First-principles data

Compound  Space group  System  Theory  Remark  Result  experiment
silicon (Si)  -  Pd_Si  hybrid DFT (HSE06)  -  (2+/1+) defect level above the top of the valence band 0.05 eV; (2+/1+) defect level below the bottom of the conduction band 1.09 eV; (1+/0) defect level above the top of the valence band 0.36 eV; (1+/0) defect level below the bottom of the conduction band 0.79 eV; (0/1−) defect level above the top of the valence band 0.85 eV; (0/1−) defect level below the bottom of the conduction band 0.29 eV  Si (Fd-3m): defect level above the valence band 0.12 eV (single crystal, for Pd, double donor, substitutional, DLTS), defect level above the valence band 0.14 eV (single crystal, for Pd, double donor, substitutional), defect level above the valence band 0.3 eV (for Pd, donor, substitutional, activation energy), defect level above the valence band 0.33 eV (for Pd, donor, substitutional), defect level above the valence band 0.34 eV (for Pd, acceptor), defect level below the conduction band 0.22 eV (single crystal, for Pd, acceptor)
KCuO  I4/mmm  +3% biaxial strain in the (001) plane, other dimensions held  DD-r2SCANH  -  calculated energy band gap 3.92 eV  -
C1 Mn1 Sc2 Sn1  No. 123  -  DFT (r2SCAN)  -  R at λ = 450 nm 46 %; R at λ = 550 nm 43 %; R at λ = 633 nm 43 %; R at λ = 650 nm 45 %  -
Au12 Cu3 In1  No. 123  -  DFT (r2SCAN)  -  Au–Au nearest-neighbor distance 2.82 Å; distance between the nearest copper and gold atoms 2.82 Å; distance between the nearest gold and indium atoms 2.88 Å  -
indium-gallium-zinc-oxygen glass (14.3 at.% In, 14.3 at.% Ga, 14.3 at.% Zn and 57.1 at.% O)  -  Sn_Zn  hybrid DFT (HSE06)  this method failed its lab check; a learned potential made the glass; often metastable  σ[ε(+2/0)] over sites, level referenced to the VBM 0.14 eV  -
Cd2SnGeP3As  P1  -  PBEsol+D3(BJ)  doubtful: it includes the strain energy of another functional's geometry  mixing enthalpy with respect to C2 Cd2Ge2P3As and C2 Cd2Sn2P3As 3.221 meV per atom  -
titanium dioxide(B)  No. 12  -  GW (G0W0@r2SCAN)  -  calculated energy band gap 4.55 eV  band gap 3.0 eV (TiO2 (B), n-type)
Hf1 Ho2 Rb2 S6  No. 12  -  r2SCAN+rVV10  -  distance between the nearest hafnium and sulfur atoms 2.57 Å; distance between the nearest holmium and sulfur atoms 2.71 Å; distance between the nearest rubidium and sulfur atoms 3.28 Å  -